Simulation summary

HSE06 predicts that HfBa5N4F2 [Amm2] has a high-frequency dielectric constant of 4.88, a refractive index n of 2.21, a birefringence of 0.070, a normal-incidence reflectivity from ε∞ of 0.142 and an optical polarizability of 35.5 Å³ per formula unit.

r2SCAN+rVV10 with HSE06 band edges predicts that a Si substitutional on Ga (SiGa) in Al2GaSb3 [Cc] (in the growth that favours it most) has a formation energy with the Fermi level at midgap of 0.95 eV.

HSE06 gives SnHgCu2Se3S [Cm] a calculated min. direct gap of 0.41 eV, a calculated Eg (with SOC) of 0.36 eV and a calculated smallest direct gap including spin–orbit coupling (SOC) of 0.36 eV.

Boltzmann equation in r2SCAN gives YGe2Si6O [R-3m] (temperature: 300) an orientation-averaged phonon thermal conductivity at 300 K from r²SCAN Boltzmann transport calculations of 23.58 W/(m K), a κ_lat along the lowest-conductivity axis (T = 300 K, r²SCAN) of 8.68 W/(m K), a κL,max/κL,min (r2SCAN, 300 K) of 3.6, a mean phonon Γ/ω (r2SCAN, 300 K) of 0.6 % and an off-diagonal share of the lattice thermal conductivity at 300 K from r2SCAN Boltzmann transport of 1.36 %.

r²SCAN gives Zn2CdMg2S5 [I-4m2] an ε(0) of 7.7.

r²SCAN gives NaNbO2 [P63/mmc] a hole effective mass in the ab plane of 0.59 m_0 and a hole effective mass along the c axis of 1.4 m_0.

r²SCAN gives YScGaN3 [Imm2] (at 10 GPa) a unit cell dimension a of 3.163 angstrom, a length of lattice vector b of 4.610 angstrom, a cell length c of 9.413 angstrom, a density ρ of 5.943 g cm⁻³, an average nearest-neighbor distance ⟨dNN⟩ of 2.171 angstrom and a shortest Ga nearest-neighbour distance of 2.103 angstrom.

r2SCAN+rVV10 with HSE06 band edges predicts that a film of tetragonal TiAl(101) on rhombohedral ZnGeO3(0001) (remark: this method failed a lab check: a barrier's change between two metals on one substrate) has a φBn of 0.43 eV and a φBp of 4.03 eV.

HSE06+D3 gives Y2TeS2 [Immm] a magnetic moment of 0.00 μ_B/atom.

HSE06 + spin-orbit coupling gives holes in Al3AgAs2Te2 [P-4m2] a thermoelectric power (TEP) at 300 K with doping of 1e+18 per cubic centimetre of 637 μV K⁻¹, a thermoelectric power (TEP) at 300 K with doping of 1e+19 per cubic centimetre of 442 μV K⁻¹, a thermoelectric power (TEP) at 300 K with doping of 1e+20 per cubic centimetre of 260 μV K⁻¹ and a thermoelectric power (TEP) at 300 K with doping of 1e+21 per cubic centimetre of 79 μV K⁻¹.

r²SCAN gives Sc2Mn3Si4 [P21/c] (remark: metallic, and in good metals electrons carry most of the heat) a Pugh ratio (K/G) of 1.08, a P-wave velocity VP of 6.53 km s⁻¹, a shear wave velocity of 4.20 km s⁻¹, a mean acoustic wave velocity of 4.62 km s⁻¹, a Debye temperature of 563 K and an amorphous limit of the lattice thermal conductivity of 1.4 W/(m K).

HSE06 predicts that Ga3BP4 [P-4m2] (+0.75% biaxial strain in the (001) plane) has a relative change in the (001) interplanar spacing of -0.544 %.

r²SCAN gives ErMoO4Br [P-1] a number of 5d electrons per erbium atom in filled states of 1.2, an occupied Er 5d band center relative to the valence band maximum of -3.88 eV, a number of 4d electrons per molybdenum atom in filled states of 3.4, an occupied Mo 4d band center relative to the valence band maximum of -5.39 eV, a number of 2p electrons per oxygen atom in filled states of 4.7 and an occupied O 2p band center relative to the valence band maximum of -3.73 eV.

MS-PBEl predicts that a sheet of tin(II) bromide (SnBr2) [P-3m1] (2 layers) has a surface EA of 3.98 eV.

HSE06 + spin-orbit coupling gives electrons in alpha-strontium metatantalate a maximum S²σ/τ at 300 K of 6.9 ×10¹⁰ W/(m K² s), a maximum S²σ/τ at 600 K of 21 ×10¹⁰ W/(m K² s) and a maximum S²σ/τ at 900 K of 38 ×10¹⁰ W/(m K² s).

r2SCAN + spin-orbit coupling predicts that CoRhPt2 [Cmmm] has a μ₀M_spin of 0.68 T.